Computed values

- BaTb2CoO5 (Immm): r2SCAN volume 13.9 Å³/atom
- HfTaSe2Te2 (Pm), S substituting for Se (next to 2 Hf and 1 Ta), 1 in 8: LDA density of states within about 0.4 eV of the Fermi level 0.451 states/eV per atom
- Dion–Jacobson layered perovskite CsBiNb2O7: HSE06 static dielectric constant 24.4
- K6PBr3 (R-3): r2SCAN volume 45.0 Å³/atom
- La2AlSiH3 (#6): PBEsol volume 15.4 Å³/atom
- RbRuF6 (#148): r2SCAN largest atomic moment 1.63 μB, magnetisation 0.00 T, lead of parallel spins over the best other order -2 meV per magnetic atom
- PdS2 (#12): r2SCAN+rVV10 net magnetic moment 0.00 μB/atom
- LiYF4 (I41/a): r2SCAN+rVV10 lowest optical vibration at Γ 139 cm⁻¹, highest vibration at Γ, with the longitudinal shift 599 cm⁻¹
- MnCoNiAs (#129): r2SCAN density 8.43 g/cm³, energy above competing phases 130 meV/atom, cohesive energy 4.05 eV/atom, states at Fermi level 0.33 per eV per atom
- SrNi(CN)4 (#12): r2SCAN density 2.35 g/cm³, energy above competing phases 241 meV/atom, cohesive energy 5.76 eV/atom
- TaGe (#194): PBEsol formation energy 0.39 eV/atom
- GaAl2P2Sb (#119), lattice fixed to that of GaAl2P2As: rSCAN mean electron effective mass 0.33 m_e
- Hg5O3 (C2), temperature: 600, doping: 20: r2SCAN conductivity mass with 10²⁰ electrons per cm³ at 600 K 0.54 mₑ, complexity factor with 10²⁰ electrons per cm³ at 600 K 1.2, peak power factor with electrons at 600 K for 10 fs along the best axis 15.0 μW/(cm K²), conductivity mass with 10²⁰ holes per cm³ at 600 K 1.93 mₑ, complexity factor with 10²⁰ holes per cm³ at 600 K 2.2, peak power factor with holes at 600 K for 10 fs along the best axis 34.0 μW/(cm K²)
- La3Cu2S2 (#166): r2SCAN computed band gap 0.00 eV
- CsSbO(OH)2 (#11): HSE06 (remark: without LO-TO splitting) highest zone-center phonon frequency 3134 cm-1
- Na3Pd6Tl2 (Pmm2): r2SCAN density 7.19 g/cm³, energy above competing phases 105 meV/atom, states at Fermi level 0.32 per eV per atom
- AuTh2N2(105) (#139): r2SCAN surface energy 0.94 J/m2
- TlGaSeTe (#160), atomically thin sheet, 3 layers thick: r2SCAN+D3(BJ) cleavage energy 0.40 J/m2
- TlPbO3 (#161): r2SCAN least plasma energy over polarisations 2.17 eV, share of sunlight that a flat surface absorbs 74 %, transmittance of daylight through a film 200 nm thick 13 %, reflectance at 633 nm 13 %, plasmonic quality −ε1/ε2 at 633 nm 0.00, contrast of the reflectance between polarisations at 633 nm 2 points
- LiPO2F2 (#12): HSE06 computed least direct gap 7.65 eV
- Ba3NiCu2 (Cmcm), (010) surface, no spin: r2SCAN surface energy 0.19 J/m2
- 2H-WSe2 (P63/mmc): r2SCAN mean electron effective mass 0.58 m_e
- K2TaNbO6 (P4/mmm): PBE computed widest gap near the Fermi level 1.570 eV, computed gap between filled and empty levels 1.570 eV; vs observed: KTa0.5Nb0.5O3 (alloy): band gap = 3.6 eV
- LiV2F7 (#15): r2SCAN+rVV10 density 3.62 g/cm³, energy above competing phases 32 meV/atom, cohesive energy 5.03 eV/atom
- KMn2SbTe (#107): r2SCAN largest atomic moment 4.19 μB, magnetisation 0.00 T, lead of parallel spins over the best other order -333 meV per magnetic atom
- CsAgF3(100) (#140), 12.6-Å-thick slab: r2SCAN work function 6.39 eV
- LiGaSi2N4 (#82): r2SCAN density 3.99 g/cm³, energy above competing phases 26 meV/atom, cohesive energy 5.24 eV/atom
- SrCu2Pb2 (#129): r2SCAN net magnetic moment 0.00 μB/atom
- BaCd (Pm-3m): PBEsol (remark: doubtful) phonon-limited resistivity at 300 K 23.1 μΩ cm
- Ga2AsSeBr (#31): a calculation of effective masses (r2SCAN on HSE06's structure, without spin-orbit coupling) mean hole mass 0.34 mₑ, density-of-states mass of the electrons 0.27 mₑ, electron mass in the lightest direction 0.14 mₑ, electron mass in the heaviest direction 0.62 mₑ, electrons' distance to the next band at their edge 0.61 eV, density-of-states mass of the holes 0.98 mₑ
- CdZnNb2O7 (#5): PBE volume 15.0 Å³/atom
- Al2TaRu3 (P4/mmm): r2SCAN lowest optical phonon at the zone centre (negative if imaginary) 95.55 cm⁻¹